Compound & Space group & Theory & Result \\
\hline
ordered InP₀.₅As₀.₅ & P3m1 & SCAN & conventional cell volume (4 atoms) 107.2 Å³; volume per atom 26.80 Å³ \\
Cs₂PdClBr₃ & Amm2 & BLYP & conventional cell volume 635.4 Å³; number of atoms in the cell 14 \\